Simulation summary

Task: estimate the r²SCAN result for Ba₂CuUO₆ (I4/m, tetragonal).
Answer: volume of the conventional unit cell 297.4 Å³, number of atoms in the cell 20 and volume per atom 14.87 Å³

Task: estimate the HSE result for BaGa₂O₄ (P2₁, monoclinic).
Answer: volume of the conventional unit cell 444.3 Å³ and number of formula units Z 4

Q: What does MS-B86bl give for MgAuAs (P63mc)?
A: The volume of the conventional unit cell (Z = 2) is 115.7 Å³.

Q: What does r2SCAN+rVV10 give for C₆O₂F₄ (P2₁/c, monoclinic)?
A: The volume of the conventional unit cell is 274.8 Å³ and the number of formula units Z is 2.

Q: What does LDA give for Ca₂SnSe₂S (Imm2, orthorhombic)?
A: The volume of the conventional unit cell is 290.3 Å³, the number of formula units Z is 2 and the volume per atom is 24.19 Å³.

Q: What does r²SCAN give for ZrTa₂Mn₉ (R3̄m, rhombohedral)?
A: The volume of the conventional unit cell (hexagonal axes) is 527.8 Å³ and the number of formula units Z is 3.

Q: What does r2SCAN+rVV10 give for In2Se5 (C2)?
A: The volume of the conventional unit cell (14 atoms) is 394.4 Å³.

Task: estimate the r2SCAN+U result for La2MgNiO5 (P21/m).
Answer: volume of the conventional unit cell 970.6 Å³ and number of atoms in the cell 72

Q: What does HSE06+D3 give for AtBr₂Cl (Cmc2₁, orthorhombic) (remark: doubtful: it relaxed to a cell whose proportions differ from the given one's by over 8%)?
A: The volume of the conventional unit cell is 594.8 Å³ and the number of atoms in the cell is 16.

Task: estimate the r2SCANh result for Ga₁₇Sn₆SbO₄₀ (P1, triclinic).
Answer: volume of the conventional unit cell 752.0 Å³ and number of atoms in the cell 64

Task: estimate the GGA-PBEsol result for Y₃NiZn₂Al₃ (P6̄2m, hexagonal).
Answer: volume of the conventional unit cell (9 atoms) 171.0 Å³

Task: estimate the GGA-PBEsol result for Zn₂Al (Immm, orthorhombic).
Answer: volume of the conventional unit cell (6 atoms) 89.97 Å³ and volume per atom 15.00 Å³

Task: estimate the Stillinger-Weber (force field) result for Cd₇ZnS₄Te₄ (R3m, rhombohedral).
Answer: volume of the conventional unit cell (hexagonal axes, 48 atoms) 1354 Å³ and volume per atom 28.20 Å³

Task: estimate the r²SCAN result for Ti3Pd2NiGa2Al (Amm2).
Answer: volume of the conventional unit cell 267.9 Å³, number of formula units Z 2 and volume per atom 14.88 Å³

Task: estimate the r2SCAN+rVV10 result for K₂MgCoH₆ (P3̄m1, trigonal).
Answer: volume of the conventional unit cell (10 atoms) 135.9 Å³

Q: What does r²SCAN give for TlKIn2O2 (Cm)?
A: The volume of the conventional unit cell is 271.3 Å³, the number of atoms in the cell is 12 and the volume per atom is 22.61 Å³.